Simulation summary

Within PET-OMat-S (machine-learned potential), Al₃AsN₂P₂ in P3m1 is found to have a unit cell volume of 128.8 Å³, a number of atoms in the cell of 8 and a volume per atom of 16.10 Å³.